Computed values

At the the study of adsorption in HSE06 (starting from r²SCAN's structures) level, the (010) facet of wurtz-stannite Cu$_{2}$MgSiSe$_{4}$ shows a DFT-HSE06 adsorption energy of atomic hydrogen of 1.48 eV. According to DFT (r2SCAN), BaAl2Si2 (Cmcm) has a ħω_ph at 50% of cumulative ρ(77 K) of 9.7 meV.